DFT results

* AcKTe2 in R-3m: r2SCAN+rVV10 shifted to the HSE06 gap static refractive index n(0) 2.34, electronic part of the relative permittivity (εel) 5.48, n at 589 nm 2.54, Δn(λ → ∞) 0.117, birefringence at a wavelength of 589 nm 0.175, E_onset (direct absorption, α = 1/μm) 2.97 eV
* LiCs2SiSe in P-42m: r2SCAN+rVV10 net magnetic moment μ 0.00 Bohr magnetons per atom
* GaCoTeO6 in P4_2nm: r2SCAN+U Ga quadrupolar coupling constant CQ (absolute value) 9.13 MHz, position of the highest-frequency peak in the gallium NQR spectrum 4.75 MHz, electric field gradient (EFG) Vzz at tellurium nuclei -3.86 ×10²¹ V/m², asymmetry parameter η of the Te EFG tensor 0.44
* RuGd2B6 in Pbam: r²SCAN volume 10.9 A^3/atom
* Rh2O3(II)-type gallium oxide, O_i, under the most favorable growth conditions for the defect: r2SCAN with HSE06 band edges defect formation energy E^f for a mid-gap Fermi level 4.24 eV
* BiGa5Sr5 in P-6m2: r²SCAN electronic DOS at the Fermi energy 0.14 per eV per atom
* Hf2TaCo in P4/mmm: r²SCAN CIELAB lightness L* 79, CIELAB red-green coordinate a* 2, CIELAB b* 7, C* 7
* tetragonal VNi3(101) grown on orthorhombic PtSi(101): r2SCAN+rVV10 work per unit area to separate the interface into two free surfaces 5.28 J m-2, shortest interfacial contact distance 2.16 angstrom, contact potential difference -0.471 eV
* In5Y3O12 in Ia-3d: G0W0@r2SCAN min. Eg^dir (G0W0, r2SCAN start) 3.90 eV, difference between the direct and fundamental band gaps (G0W0 from r2SCAN) 0.00 eV
* beta-silicon nitride, P_Si-Hf_Si complex: HSE pairing energy (positive means attraction) for Fermi energy at the valence band edge 0.26 eV, pairing energy (positive means attraction) for Fermi energy at mid-gap 0.26 eV, pairing energy (positive means attraction) for neutral pair from neutral constituents 1.02 eV
* Y4C3Br4 in P2/m: r2SCAN+D4 density 4.67 g/cm^3, E_hull (compound itself excluded from the hull) 52 meV per atom, DOS(EF) 0.36 per eV per atom
* Cu2Ba2O5 in Pna2_1, holes: r2SCAN+SOC (remark: The undoped crystal's own electrons and holes change the coefficient by 10 μV/K or more up to 10¹⁹ per cm³ at 900 K, and the second set's often at heavier doping and lower temperature too. Those values, of which some even have their sign reversed, hang on the gap, and on giving electrons and holes the same relaxation time. r2SCAN usually makes a gap too narrow; The holes are so heavy that they may hop rather than move in bands, which the calculation assumes) maximum PF/τ at 300 K 6.2 ×10¹⁰ W/(m K² s)
* Fe6Ga in R-3m: r²SCAN ΔHf -0.07 eV/atom
* c-boron phosphide: M06-SX calculated band gap 1.89 eV; vs experiment: band gap 2.0 eV (zinc blende)
* ferric arsenate in P-1, temperature: 300 K: r2SCAN+U median mean free path of heat carriers 43 nm, median vg (heat carriers) 2.6 km/s, median τ of heat-carrying phonons 15 ps
* Cd2RbCl5 in Cmcm: r2SCAN+rVV10 hole eff. mass (c direction) 0.51 m0, hole mass along the b-axis 7.8 m0, hole eff. mass (a direction) 36 m0
* HfFeCl6 in P-31c: HSE06+D3 net magnetic moment μ 0.00 Bohr magnetons per atom
* Na6HgO4 in P63mc: r²SCAN E_above_hull 102 meV per atom, cohesive energy (E_coh) 2.85 eV/atom, density 4.18 g/cm^3, formation energy E_f calculated with spin–orbit coupling (SOC) -1.191 eV/atom
* AgPdV2S4 in P-3m1: r2SCAN+SOC ΔHf -0.84 eV/atom
* CuPt2Hf, (100) film, ~8 Å thick ({110} of the parent tetragonal lattice): optB88-vdW workfunction 4.91 eV
* MgCu5 in R32: PET-OMat-S (machine-learned potential) ΔHf -0.03 eV/atom
* Al4AuScGe2 in R-3m: r²SCAN number of 4s electrons per germanium atom in filled states 1.3, germanium 4s band centre (filled states only, Fermi level at zero) -9.45 eV, number of 4p electrons per germanium atom in filled states 3.3, germanium 4p band centre (filled states only, Fermi level at zero) -3.50 eV
* PuPbO4 in Pbcm: r²SCAN hole effective density of states (Nv) at 300 K 7.3e+20 cm^-3, energy separation to the next valence band of the same spin 0.00 eV, absolute energy difference between the majority- and minority-spin VBMs 0.16 eV
* PbMgSe2 in C2/m: GGA-PBEsol volume 24.4 A^3/atom
* Mn3Co4Ge in I4/mmm, u: 5.0, j: 0.61, double counting: fixed, bands: r2scan, kelvin: 480: r2SCAN+DMFT at 480 K with U = 5 eV, J = 0.61 eV and a fixed double counting spectral weight on magnetic ions normalised to the total at the poorer edge of the DMFT energy gap, assigned 0 if there is no gap or a broad band sets it 0.00 %
* AuFe4Ta in F-43m: r²SCAN volume magnetization μ0M 1.30 T, spin polarization at the Fermi level -54 %
* NiAs-type ScTe in P63/mmc, -2% uniaxial strain along [1-100]: HSE lowest optical-branch frequency at the BZ center (negative for an imaginary mode) 122.2 1/cm
* Mg8Ag6In in R-3: r²SCAN width of the hyperbolic region 0.00 eV, average interband dielectric loss factor ε″ over the 800–2500 nm band 28
* C8H8FNO2 in P2_1/c: r2SCAN+rVV10 electric field gradient (EFG) Vzz at nitrogen nuclei 3.01 ×10²¹ V/m², asymmetry parameter η of the N EFG tensor 0.16, N quadrupolar coupling constant CQ (absolute value) 1.49 MHz, position of the highest-frequency peak in the nitrogen NQR spectrum 1.17 MHz, electric field gradient (EFG) Vzz at fluorine nuclei 27.4 ×10²¹ V/m², asymmetry parameter η of the F EFG tensor 0.17
* FeCrSb4 in P2/m: r²SCAN ΔHf 0.02 eV/atom
* sodium phosphite in P2_1/c, holes: r2SCAN+SOC (remark: The holes are so heavy that they may hop rather than move in bands, which the calculation assumes) thermopower S with 1e+18 carriers/cm³ at 600 K 830 uV/K, thermopower S with 1e+19 carriers/cm³ at 600 K 632 uV/K, thermopower S with 1e+20 carriers/cm³ at 600 K 434 uV/K, thermopower S with 1e+21 carriers/cm³ at 600 K 237 uV/K
* ZrIBr in Pnnm: r²SCAN density 5.59 g/cm^3, E_hull (compound itself excluded from the hull) 28 meV per atom, cohesive energy (E_coh) 4.00 eV/atom